First-principles data

LiFeAlH6 [P6322]
functional: r2SCAN
average volume per atom: 7.6 Å³/atom